Crystal & Symmetry & Method & Remark & Result \\
\hline
AlNaCs₂Sb₂ & Ibam & r2SCAN meta-GGA & - & total magnetization per formula unit 0.00 μB \\
europium yttrium nickel boride EuYNi$_2$B$_8$ & I4/mmm & PBE+U & another spin order may be lower & magnetic moment per formula unit 7.0 μB \\
L10 NiPd & - & r2SCAN meta-GGA & - & net magnetic moment 1.21 μB per formula unit \\
V$_2$CAs MAX phase & - & DFT-LDA & - & magnetic moment 0.00 μB/formula unit \\
Mn8Ir9Au5Al4 & P4/mmm & r2SCAN meta-GGA & - & total magnetic moment 0.00 μB/formula unit \\
Pu$_2$NBr$_3$ & C2/m & r2SCAN+rVV10 & - & net magnetic moment 10.00 μB per formula unit \\
vanadium tungsten boride VW$_4$B$_3$ & I4/mcm & r2SCAN meta-GGA & - & magnetic moment 0.00 μB per formula unit \\
rhenium boride Re$_2$B$_3$ & P6$_3$/mmc & DFT (PBE) & - & total spin moment per formula unit 0.00 μB \\
CaY$_2$Ge$_4$O$_{12}$ & Cmme & HSE06 hybrid DFT & - & magnetic moment 0.00 μB/formula unit \\
rubidium barium calcium bromide Rb$_2$BaCaBr$_6$ & P2$_1$/c & r2SCAN+rVV10 & - & total magnetic moment per formula unit 0.00 μB \\
BaIn2O4 & P21/m & r2SCAN meta-GGA & - & total spin moment 0.00 μB per formula unit \\
titanium iron phosphide TiFe$_4$P$_2$ & P4$_2$/mnm & r2SCAN meta-GGA & - & net magnetic moment 9.13 μB per formula unit \\
barium chromium arsenide BaCr$_2$As$_2$ & I4/mmm & RPBE & - & total spin moment 0.00 μB per formula unit \\
La3CeCu2O8 & P4mm & r2SCAN+U & - & magnetic moment 0.35 μB per formula unit \\
barium lanthanum manganese oxide Ba$_2$LaMn$_2$O$_7$ & I4/mmm & r2SCAN meta-GGA & other calculations of this phase find no net moment & magnetic moment 7.00 μB per formula unit \\
NiPtO3 & R-3 & AM05 & not the ground state & net moment per formula unit 2.0 μB \\
spinel nickel cobaltite & Fd$\bar{3}$m & MS2 & another spin order may be lower & net moment per formula unit 2.00 μB \\
magnesium tungsten nitride Mg$_3$WN$_4$ & Pnma & r2SCAN meta-GGA & - & total spin moment 0.00 μB per formula unit \\
tantalum vanadium silicide TaVSi$_4$ & P2 & r2SCAN meta-GGA & - & magnetic moment 0.00 μB per formula unit \\
gadolinium indium sulfide GdInS$_2$ & R$\bar{3}$m & DFT-LDA & another spin order may be lower & total magnetic moment 7.0 μB/formula unit \\
A15 Ti$_3$Ir & Pm$\bar{3}$n & DFT (PBE) & - & net moment per formula unit 0.00 μB \\
GeBr$_2$Cl$_2$ & F$\bar{4}$3m & r2SCAN+D4 & - & magnetic moment 0.00 μB per formula unit \\
vanadium diselenide & R$\bar{3}$m & r2SCAN+D3(BJ) & - & net moment per formula unit 1.07 μB \\
magnesium vanadium oxide Mg$_2$V$_3$O$_8$ & C2/m & HISS & other calculations of this phase find no net moment & magnetic moment 1.00 μB/formula unit \\